r2SCAN run on TaNbNi (space group Fmmm) finished: states at Fermi level with spin-orbit coupling = 1.04 per eV per atom, cohesive energy with spin-orbit coupling = 6.36 eV/atom
r2SCAN run on Ca-Co-Ga compound CaCo₂Ga₃ (space group P6/mmm, hexagonal) finished: elastic constant (C11) = 163 GPa, elastic constant (C12) = 51.0 GPa, elastic constant (C13) = 68.3 GPa, elastic constant (C33) = 206 GPa, elastic constant (C44) = 64.2 GPa
r²SCAN+rVV10 run on francium gadolinium cadmium telluride (FrGdCdTe₃) (space group Cmcm, orthorhombic) finished: field gradient Vzz (Cd) = -5.21 ×10²¹ V/m², field gradient's asymmetry (Cd) = 0.31
r²SCAN+U run on layered LiCrO2 (space group R-3m), at 600 K finished: cubic forces at classical thermal displacements percent of harmonic = 21, four phonon percent of heat carrying phonons scattering = 30, tunnelling percent of conductivity = 7
HSE06 with spin–orbit coupling run on Si0.625Ge0.25Sn0.125/Si0.875Ge0.09375Sn0.03125 on Si(001) finished: electron barrier from the first layer into the second = -0.0315 eV, hole barrier from the first layer into the second = 0.457 eV, calculated first layer's gap = 0.477 eV, calculated second layer's gap = 0.903 eV
r2SCAN run on Zr₃ON(101̄0) (space group R3̄, rhombohedral), top layer half a plane of Zr₃ON, then Zr₃ON finished: tensile surface stress averaged over directions = 0.6 N/m
r2SCAN run on lanthanum silver carbide (La₄Ag₂C) (space group C2/m, monoclinic) finished: elastic constant (C11) = 54.5 GPa, elastic constant (C12) = 34.9 GPa, elastic constant (C13) = 39.2 GPa, elastic constant (C22) = 58.6 GPa, elastic constant (C23) = 33.4 GPa, elastic constant (C33) = 82.9 GPa
LDA run on La2Ru3Ni (space group R-3m), neutral Ru-on-La antisite, 24-atom cell, from the pure elements (remark: doubtful: it includes the strain energy of another functional's geometry) finished: defect formation energy = 3.43 eV
r²SCAN+rVV10 run on TlPbBr3 (space group R3c) finished: hole mass (in the ab plane) = 0.49 m_e, hole mass (along c) = 0.94 m_e
LDA run on CsVTe3 (space group C2221) finished: energy of formation = -0.63 eV/atom
LDA run on AgIn3As2S2 (space group P-4m2), at 3 GPa finished: lowest optical phonon at the zone centre (negative if imaginary) = 22.63 cm⁻¹
r2SCAN run on LuInGa2N4 (space group P3m1) finished: lowest optical phonon at the zone centre (negative if imaginary) = 52.80 cm⁻¹, mean lattice thermal conductivity at 300 K = 38.53 W/(m K), lattice thermal conductivity across the c axis at 300 K = 48.22 W/(m K), lattice thermal conductivity along the c axis at 300 K = 19.13 W/(m K), mean lattice thermal conductivity at 300 K with a single isotope of each element = 39.46 W/(m K)
r2SCAN run on BiMgIO₆ (space group P312, trigonal) finished: electrons per atom (filled shells, O 2p) = 5.1, band centre from the valence band top (filled shells, O 2p) = -2.90 eV
r²SCAN+U run on γ-MnO(OH) (space group P21/c) finished: energy of formation = -1.69 eV/atom; vs measured: formation enthalpy = -577 kJ/mol (monoclinic, 298 K)
r²SCAN+U run on magnesium nickel tantalum oxide (Mg₂Ni₂Ta₂O₉) (space group P3̄c1, trigonal), T/K = 600 finished: cubic forces at classical thermal displacements percent of harmonic = 22, four phonon percent of heat carrying phonons scattering = 8, tunnelling percent of conductivity = 17
r²SCAN with spin–orbit coupling run on Sc-Zr-Co-Ru compound ScZrCoRu (space group F4̄3m, cubic) finished: orbital moments (spins along c, Co) = 0.041 μB, orbital moments (spins along c, Ru) = 0.005 μB, orbital moments (spins along a, Co) = 0.042 μB, orbital moments (spins along a, Ru) = 0.004 μB